In2Sc3YN6 (space group Amm2), -2.4% biaxial strain in the (001) plane by r2SCAN => atomic volume 12 Å³/atom
ZnCaF5 (space group C2/c) by PET-MAD-S 1.6 (machine-learned potential) => atomic volume 14 Å³/atom
wurtzite MgTe, niobium-on-magnesium substitution (Nb_Mg), 1 in 24 by WC (remark: doubtful: it includes the strain energy of another functional's geometry) => substitution energy E_sub 4.1 eV
AlSc2N (space group C2/c) by r2SCAN => mean Bader basin volume V_Bader of Sc 11.0 Å^3, mean Bader basin volume V_Bader of Al 28.1 Å^3, mean Bader basin volume V_Bader of N 14.5 Å^3
AgLa2Si3 (space group Imm2) by r2SCAN => unscreened free-carrier plasma energy ħω_p 3.26 eV, minimum unscreened plasma energy over polarizations 2.61 eV, energy of the lowest plasmon mode 13.33 eV, solar-weighted absorptance of an optically thick sample 48 %, T_lum (film thickness 10 nm) 28 %, hyperbolic window width 0.00 eV
ZrAg2Cs2Te4 (space group C222), at 300 K by r2SCAN+rVV10 => cubic-to-harmonic force ratio in percent at classical thermal displacements 22, four-phonon percentage of the total scattering rate of heat-carrying phonons 14, percentage contribution of tunneling to thermal conductivity 9
Ti4Cu3Li2Na3O12 (space group P-1) by r2SCAN+U => electronic part of the relative permittivity (εel) 4.95, frequency of the lowest Γ-point optical mode 72 1/cm, maximum phonon frequency ω_max at Γ (with NAC) 775 1/cm, ω_min of the polar optical modes 142 1/cm, birefringence Δn at zero frequency 2.45
Tl2PoTe3 (space group P-3m1) by r2SCAN+rVV10 => ΔEf -0.2 eV/atom
AuLaSb2 (space group P4/nmm), holes in the valence band by HSE06+SOC => thermoelectric power at 900 K and a carrier density of 1e+21 cm⁻³ -34 μV/K
K2WO8 (space group R-3c) by r2SCAN => n(K 3p) per atom summed over filled states 6.0, band center ε_3p − E_VBM of occupied K states -11.76 eV, n(W 5d) per atom summed over filled states 2.9, band center ε_5d − E_VBM of occupied W states -4.54 eV, n(O 2p) per atom summed over filled states 4.4, band center ε_2p − E_VBM of occupied O states -3.55 eV
α-Al2O3, gallium-on-aluminum substitution adjacent to a magnesium-on-aluminum substitution (Ga_Al–Mg_Al) by HSE06 (remark: shallow levels aren't counted) => most positive stable charge state 2 e
Sm3InS6 (space group Pnnm), (110) surface, ending in InS2 (out of In2S2) over S, from the bulk band edges by r2SCAN (remark: 4f levels left out) => E_vac − E_CBM 5.0 eV